DFT results

Within r2SCAN+rVV10, LiTmIn2Cl6 [P21/c] is found to have an electron density of states mass of 1.1 m_e, an effective density of conduction states at 300 K of 3e+19 per cm³, a distance to the next conduction band of 0.00 eV, a hole mass of 1.8 m_e, a hole density of states mass of 3.3 m_e and an effective density of valence states at 300 K of 1.5e+20 per cm³.

Within DFT-PBEsol, InGa5BAs7 [R3m] (+1.5% uniaxial strain along [0001]) (remark: without LO-TO splitting) is found to have a top optical phonon of 606 cm-1.

Ga2GeLaPd [Imm2, No. 44] was studied in DFT-r2SCAN, where its electrons per atom (filled shells, La 5d) equals 2.1, its band centre from the Fermi level (filled shells, La 5d) equals -2.55 eV, its electrons per atom (filled shells, La 4f) equals 0.2, its band centre from the Fermi level (filled shells, La 4f) equals -1.93 eV, its electrons per atom (filled shells, Pd 4d) equals 9.3 and its band centre from the Fermi level (filled shells, Pd 4d) equals -3.37 eV.

Al2O6Te [P42/mnm, No. 136] was studied in DFT-HSE06, where its volume equals 9.6 Å³/atom.

The (130) face of BeK2Se2 [Ibam, No. 72] was studied in DFT-r2SCAN, where its surface energy equals 0.26 J/m2.

Zr2InN(0001) [P63/mmc]/Pd3Sn(111) [Pm-3m] was studied in r2SCAN+rVV10, where its work of separation equals 4.13 J/m², its shortest distance across equals 2.63 Å and its contact potential equals -0.184 eV.

Within MACE-MPA-0 (machine-learned potential), AlAu2CaMg [I-4m2, No. 119] (remark: without LO-TO splitting) is found to have a top optical phonon of 282 cm-1.

Within r2SCAN shifted to the HSE06 gap, CuH6RhSr [P312, No. 149] is found to have a refractive index at long wavelengths of 2.43, an electronic permittivity of 5.89, a refractive index at 589 nm of 2.81, a birefringence at long wavelengths of 0.445, a birefringence at 589 nm of 0.825 and an onset of direct absorption at 1 per μm of 2.28 eV.

CoCr2Se4 [C2/m, No. 12] was studied in DFT-PBEsol, where its volume equals 17.2 Å³/atom.

amorphous SnZnAlGaOx (Sn:Zn:Al:Ga = 40:29:18:13) was studied in r2SCAN+rVV10 (remark: a learned potential made the glass), where its harmonic heat capacity (100 K) equals 0.185 J/(g K), its harmonic heat capacity (150 K) equals 0.278 J/(g K), its harmonic heat capacity (200 K) equals 0.352 J/(g K), its harmonic heat capacity (250 K) equals 0.409 J/(g K), its harmonic heat capacity (300 K) equals 0.451 J/(g K) and its harmonic heat capacity (400 K) equals 0.505 J/(g K).

BiKMg [P4/nmm, No. 129] was studied in r2SCAN+rVV10, where its bulk modulus equals 24 GPa.

BaS4TiTl2 [Pmn21, No. 31] was studied in r2SCAN+rVV10, where its field gradient Vzz (Tl) equals -16.4 ×10²¹ V/m², its field gradient's asymmetry (Tl) equals 0.52, its field gradient Vzz (Ba) equals 8.14 ×10²¹ V/m², its field gradient's asymmetry (Ba) equals 0.63, its quadrupole coupling size (Ba) equals 46.5 MHz and its highest NQR line (Ba) equals 24.7 MHz.

Within r2SCAN shifted to the HSE06 gap + SOC, F2IRbTl2 [P21/m, No. 11] is found to have a refractive index at 589 nm (along b) of 2.11, a refractive index at 589 nm (at 33° from a) of 2.14 and a refractive index at 589 nm (at 46° from c) of 2.29.

The neutral V_Cu defect (site 6 of 7) in Cu14MnZn [Amm2, No. 38] (48-atom cell) was studied in DFT-r2SCAN, where its mean outward shift of the defect site's first shell of neighbours equals -0.022 Å and its largest shift of a host atom equals 0.035 Å.

BeSb2Sn [I-42d, No. 122] was studied in r2SCAN+rVV10, where its bulk modulus equals 54 GPa.

AsClSrZn [R-3m, No. 166] was studied in r2SCAN+rVV10, where its electron mass (in the ab plane) equals 0.10 m_e.